ZrRhCo4 in F-43m was studied in GGA-PBEsol, where its density of states within about 0.2 eV of the Fermi energy equals 1.271 states/eV per atom, its spin polarisation in the vicinity of the Fermi level equals -67.18 %, its Hill shear modulus equals 88.50 GPa, its E_Hill equals 234.1 GPa, its C11 equals 329.9 GPa and its C12 equals 164.9 GPa.
Cu3Se2 in R32 (+3.6% biaxial strain in the (0001) plane, other dimensions held) was studied in HSE12s, where its density of states within about 0.2 eV of the Fermi energy equals 0.608 states/eV per atom.
Sr2CuO3 in Immm (uniaxially strained by -2% along [001]) was studied in HISS, where its density of states within about 0.2 eV of the Fermi energy equals 0.080 states/eV per atom, its strain-induced change in total energy equals 3.473 meV per atom and its uniaxial stress (tension positive) equals -3.989 GPa.
L12 Pt3Sn in Pm-3m (-2% biaxial strain in the (001) plane) was studied in PBEsol+SOC, where its density of states within about 0.2 eV of the Fermi energy equals 0.291 states/eV per atom and its average Fermi velocity equals 2.734 10⁵ m/s.
TiNb2MoN4 in P3m1 was studied in DFT-LDA, where its density of states within about 0.2 eV of the Fermi energy equals 0.443 states/eV per atom.
Cu4Sn in I4/m (+1.6% (001) biaxial strain) was studied in HSE, where its density of states within about 0.2 eV of the Fermi energy equals 0.193 states/eV per atom and its direction-averaged in-plane stress σ_ip (positive for tension) equals 0.194 GPa.
Within HSE, YAu3Ge in P4mm is found to have a density of states within about 0.2 eV of the Fermi energy of 0.343 states/eV per atom.
Within r²SCAN, a BaLa2Co(11-20) slab in R-3m (slab thickness = 6.0 Å) is found to have a density of states within about 0.2 eV of the Fermi energy of 1.084 states/eV per atom.